{"formula": "CdAuHo", "sg": "No. 189", "xc": "r²SCAN", "remark": "4f moments left out", "magnetic moment [μB per formula unit]": 0.00}
{"formula": "Mn2Te3O8", "sg": "C2/c", "xc": "r2SCAN+rVV10", "magnetic moment [μB per formula unit]": 0.00}
{"formula": "SnTi3H2", "sg": "No. 131", "xc": "r²SCAN", "remark": "the magnetic order is undecided", "magnetic moment [μB per formula unit]": 1.31}
{"formula": "NaTbO2", "sg": "R-3m", "xc": "PBEsol+SOC", "remark": "other calculations of this phase find no net moment", "magnetic moment [μB per formula unit]": 5.94}